DFT results

| compound | symmetry | method | remark | total magnetic moment per formula unit [μ_B] |
|---|---|---|---|---|
| PbSc2Se4 | Pnma, orthorhombic | r²SCAN+rVV10 | - | 0.00 |
| SrMg7Zn16N16 | P-3m1 | r²SCANh | - | 0.00 |
| Rb2InCrCl6 | Fm-3m, cubic | r²SCAN+U+rVV10 | - | 0.00 |
| LaRu2IrSi2 | Cmmm, orthorhombic | r2SCAN | - | 0.00 |
| RuIr2Co | C2/m, monoclinic | BLYP | another spin order may be lower | 1.22 |
| La2MnGe4 | Amm2, orthorhombic | r2SCAN | - | 0.00 |
| scheelite-type LiBiF4 | - | PBE | - | 0.00 |
| Fe5Al2 | R-3m, rhombohedral | r2SCAN | - | 12.13 |
| V2Br5Cl | Cm, monoclinic | r²SCAN+U+rVV10 | the magnetic order is undecided | 4.0 |
| Fe2NiGa | F-43m, cubic | WC | - | 4.71 |
| TaNiTe | P21/m, monoclinic | r²SCAN+rVV10 | - | 0.00 |
| Na3MoN3 | Cc | r²SCAN+rVV10 | - | 0.00 |
| Na2Sr4CuZn3AlSi5 | R3m, rhombohedral | r²SCAN+rVV10 | - | 0.00 |
| Ti9In4C6 | P-3m1 | r2SCAN | - | 0.00 |
| Gd5Si3 | P63/mcm, hexagonal | RPBE | - | 37.71 |
| MnGa(AsF6)F6 | P1, triclinic | r²SCAN+U+rVV10 | the magnetic order is undecided | 3.0 |
| TaNiTe2 | Pmna, orthorhombic | r²SCAN+rVV10 | - | 0.00 |
| ferberite (FeWO4) | - | r²SCANh | in its own antiferromagnetic order | 0.00 |
| Hf6CoCu | I4/mmm | r2SCAN | - | 0.00 |
| NaTlMn2I8 | P-3, trigonal | r²SCAN+U+rVV10 | - | 8.00 |
| SbCl3F6 | P-1 | r²SCAN+D4 | - | 0.00 |
| YMgZn17 | R3m | r²SCAN+rVV10 | - | 0.00 |
| Sr3GaGe3 | C2/m, monoclinic | r²SCAN+rVV10 | - | 0.00 |
| RbPd2Tl | R-3m, rhombohedral | r2SCAN | - | 0.00 |